According to r²SCAN, HoNi2B2 (C2/c) has an E_above_hull of 0.0 meV per atom, a total DOS at the Fermi energy of 0.44 per eV per atom, a bare linear specific-heat coefficient γ$_{b}$ of 5.25 mJ/(mol K²) and a calculated density of 8.52 g/cm³.
At the r²SCAN level, MgAg2ZnGa (P3m1) shows an E_above_hull of 69 meV per atom, a crystal binding energy relative to isolated atoms of 2.40 eV atom⁻¹, a total DOS at the Fermi energy of 0.25 per eV per atom, a bare linear specific-heat coefficient γ$_{b}$ of 2.90 mJ/(mol K²) and a calculated density of 6.80 g/cm³.
According to PBEsol+DMFT, VAl$_{5}$ (P6$_{3}$22, hexagonal) has a Sommerfeld constant of 16.950 mJ/(mol K²).
At the r²SCAN+rVV10 level, Cd4TeSeS2 (I-42m) shows a C$_{V}$ at 50 K of 83.2 J/(mol K), a C$_{V}$ at 100 K of 139.2 J/(mol K), a C$_{V}$ at 200 K of 179.2 J/(mol K), a C$_{V}$ at 298 K of 189.6 J/(mol K), a C$_{V}$ at 600 K of 196.8 J/(mol K) and a C$_{V}$ at 1000 K of 198.4 J/(mol K).
At the ab initio molecular dynamics (r²SCAN, at a learned potential's melting point) level, SmRu$_{2}$Al$_{10}$ (Cmcm, orthorhombic) shows a latent heat of melting from ab initio MD of 360 kJ/mol, a ΔV$_{fus}$/V$_{solid}$ of 9.7 %, a volume of the solid at the calculated melting point from ab initio molecular dynamics of 17.41 Å³ per atom, a ρ$_{liq}$ at the calculated T$_{m}$ (AIMD) of 4.16 g/cm³, an AIMD mean atomic diffusivity in the liquid at the calculated T$_{m}$ of 2.0 10⁻⁵ cm²/s and a DFT-MD melt DOS(E$_{F}$) at the computed melting point of 0.44 per eV and atom.
According to PBEsol+DMFT, WNi$_{7}$ (Fm-3m, cubic) has a Sommerfeld constant of 22.920 mJ/(mol K²).
According to PBEsol+DMFT, TaNiP (P6$_{3}$/mmc, hexagonal) (with the lattice vectors of HfNiP) has a Sommerfeld constant of 2.055 mJ/(mol K²).
At the r²SCAN level, CaMg$_{6}$Zn$_{6}$ (Immm, orthorhombic) shows an E_above_hull of 10 meV per atom, a crystal binding energy relative to isolated atoms of 1.78 eV atom⁻¹, a total DOS at the Fermi energy of 0.30 per eV per atom, a bare linear specific-heat coefficient γ$_{b}$ of 9.2 mJ/(mol K²) and a calculated density of 3.97 g/cm³.
At the r²SCAN level, Ca$_{3}$Zn$_{2}$ (Immm, orthorhombic) shows an E_above_hull of 26 meV per atom, a crystal binding energy relative to isolated atoms of 2.02 eV atom⁻¹, a total DOS at the Fermi energy of 0.75 per eV per atom, a bare linear specific-heat coefficient γ$_{b}$ of 8.90 mJ/(mol K²) and a calculated density of 2.96 g/cm³.
At the r²SCAN level, La$_{2}$Cr$_{3}$O$_{12}$ (Fddd, orthorhombic) shows a C$_{V}$ at 50 K of 80 J/(mol K), a C$_{V}$ at 100 K of 163 J/(mol K), a C$_{V}$ at 200 K of 258 J/(mol K), a C$_{V}$ at 298 K of 309 J/(mol K), a C$_{V}$ at 600 K of 381 J/(mol K) and a C$_{V}$ at 1000 K of 406 J/(mol K).
According to r²SCAN, PdPb2 has a relative formation volume of -8.22 %, an enthalpy of formation of -64.2 kJ/mol, an energy relative to competing phases of -17.7 kJ/mol, a Young's modulus of 54.2 GPa, a volume modulus of elasticity of 74 GPa and a shear modulus of 20 GPa.
According to r²SCAN, MgHf (P-3m1) has an E_above_hull of 45 meV per atom, a crystal binding energy relative to isolated atoms of 4.00 eV atom⁻¹, a total DOS at the Fermi energy of 0.54 per eV per atom, a bare linear specific-heat coefficient γ$_{b}$ of 2.54 mJ/(mol K²), a calculated density of 7.44 g/cm³ and an energy of formation including the spin-orbit interaction of 0.036 eV atom⁻¹.
According to r²SCAN, LaPdPtIn2 (P4/nmm) has an E_above_hull of 56 meV per atom, a crystal binding energy relative to isolated atoms of 4.54 eV atom⁻¹, a total DOS at the Fermi energy of 0.64 per eV per atom, a bare linear specific-heat coefficient γ$_{b}$ of 7.55 mJ/(mol K²), a calculated density of 9.74 g/cm³ and an energy of formation including the spin-orbit interaction of -0.827 eV atom⁻¹.
According to r²SCAN+rVV10, NH$_{4}$BAsO$_{4}$F (Cc, monoclinic) has a C$_{V}$ at 50 K of 22 J/(mol K), a C$_{V}$ at 100 K of 58 J/(mol K), a C$_{V}$ at 200 K of 115 J/(mol K), a C$_{V}$ at 298 K of 150 J/(mol K), a C$_{V}$ at 600 K of 211 J/(mol K) and a C$_{V}$ at 1000 K of 247 J/(mol K).
At the r²SCAN level, Zr$_{2}$SiAs$_{3}$ (P-4m2, tetragonal) shows an E_above_hull of 33 meV per atom, a crystal binding energy relative to isolated atoms of 5.01 eV atom⁻¹, a total DOS at the Fermi energy of 0.26 per eV per atom, a bare linear specific-heat coefficient γ$_{b}$ of 3.72 mJ/(mol K²) and a calculated density of 6.49 g/cm³.
According to PBEsol+DMFT, MoW$_{3}$ (P4/mmm, tetragonal) has a Sommerfeld constant of 5.004 mJ/(mol K²).